First-principles data

phosphorus pentaselenide (P2Se5) [P2_1/c] by HSEsol → unit cell dimension a 6.933 Å, b 20.613 Å, c 5.781 Å, lattice angle β 114.02 °
BiSb3S3Te3 [Imm2], at p = 4 GPa by DFT (r2SCAN) → unit cell dimension a 3.743 Å, b 5.710 Å, c 24.43 Å, density ρ 6.698 g cm⁻³, avg. NN distance r_NN 2.798 Å, min. Te–1NN distance 2.855 Å
Ti4SnTe8 [R-3m], Sb substitutional on Te (4-fold site), 1 out of 16 by DFT (r2SCAN) → unit cell dimension a 7.699 Å, c 22.82 Å, average of the 4 shortest interatomic distances from the doping site 2.806 Å, volume change per atom -0.142 %
Al5Ga2P6As [R3m], at p = 2 GPa by hybrid DFT (HSE06) → unit cell dimension a 3.858 Å, c 66.15 Å, density ρ 3.126 g cm⁻³, avg. NN distance r_NN 2.355 Å, min. As–1NN distance 2.392 Å, longest As–neighbour distance in the first coordination sphere 2.432 Å
Cu4ZnHgSn2Se6Te2 [Cm], +1.5% uniaxial strain along [010] by DFT (r2SCAN) → unit cell dimension a 11.58 Å, b 8.415 Å, c 8.339 Å, density ρ 6.077 g cm⁻³, avg. NN distance r_NN 2.482 Å, min. Sn–1NN distance 2.573 Å
Ru2RhNiAl4 [Pmm2], -3% [100] uniaxial strain by DFT (r2SCAN) → unit cell dimension a 2.919 Å, b 4.170 Å, c 8.362 Å, density ρ 7.695 g cm⁻³, avg. NN distance r_NN 2.512 Å, min. Rh–1NN distance 2.498 Å
Mg6Te5Se [C2/m], -1.2% [010] uniaxial strain by hybrid DFT (HSE06) → unit cell dimension a 7.187 Å, b 12.27 Å, c 7.179 Å, density ρ 4.801 g cm⁻³, avg. NN distance r_NN 2.845 Å, min. Mg–1NN distance 2.790 Å
Zn2MoO4(TeO3) [P2_1] by LAK → unit cell dimension a 5.194 Å, b 8.507 Å, c 7.342 Å, lattice angle β 99.36 °
Zn3SSeTe [Pm], Sb substituting for Te (site 1 of 2), 1 in 4 by DFT (r2SCAN) → unit cell dimension a 7.078 Å, b 3.984 Å, c 9.951 Å, average of the 4 shortest interatomic distances from the doping site 2.576 Å, volume change per atom -0.311 %
Co5NiGa6 [Cmmm] by DFT-PBEsol → unit cell dimension a 4.016 Å, b 12.05 Å, c 5.727 Å, density ρ 9.244 g cm⁻³, avg. NN distance r_NN 2.458 Å, minimum distance between any two atoms 2.447 Å
In3Ga2P4As [I-4m2] by hybrid DFT (HSE06) → unit cell dimension a 4.066 Å, c 29.02 Å, density ρ 4.725 g cm⁻³, avg. NN distance r_NN 2.469 Å, min. As–1NN distance 2.593 Å, longest As–neighbour distance in the first coordination sphere 2.593 Å
TiWCo3Al3 [P-4m2] by DFT (r2SCAN) → unit cell dimension a 3.760 Å, c 7.687 Å